Computed values

With DFT-r2SCAN, we obtain for AlMnS4Y (Imma) an isochoric heat capacity (50 K) of 36.4 J/(mol K), an isochoric heat capacity (100 K) of 89.6 J/(mol K), an isochoric heat capacity (200 K) of 140.0 J/(mol K), an isochoric heat capacity (298 K) of 157.5 J/(mol K), an isochoric heat capacity (600 K) of 170.1 J/(mol K) and an isochoric heat capacity (1000 K) of 172.9 J/(mol K).